First-principles data

Nb₂Rh₃Pd₃ in Pmmm was studied in r2SCAN meta-GGA, where its ΔE_hull equals 39 meV per atom, its cohesive energy Ec equals 5.66 eV atom⁻¹, its N(EF) equals 0.47 per eV per atom, its band value of the electronic specific heat coefficient equals 8.80 mJ/(mol K²) and its mass per unit volume equals 11.37 g/cc.
V₂MnGa in Immm was studied in r2SCAN meta-GGA, where its ΔE_hull equals 41 meV per atom, its cohesive energy Ec equals 4.11 eV atom⁻¹, its N(EF) equals 0.89 per eV per atom, its band value of the electronic specific heat coefficient equals 8.40 mJ/(mol K²) and its mass per unit volume equals 6.84 g/cc.
CaPdAuBi in F4̄3m was studied in r2SCAN meta-GGA, where its ΔE_hull equals 132 meV per atom, its cohesive energy Ec equals 3.52 eV atom⁻¹, its N(EF) equals 0.32 per eV per atom, its band value of the electronic specific heat coefficient equals 3.00 mJ/(mol K²), its mass per unit volume equals 10.57 g/cc and its formation energy with SOC equals -0.514 eV atom⁻¹.
Within r2SCAN meta-GGA, HfZnAl in P63/mmc is found to have a ΔE_hull of 23 meV per atom, a cohesive energy Ec of 4.22 eV atom⁻¹, a N(EF) of 0.32 per eV per atom, a band value of the electronic specific heat coefficient of 2.25 mJ/(mol K²), a mass per unit volume of 8.88 g/cc and a formation energy with SOC of -0.412 eV atom⁻¹.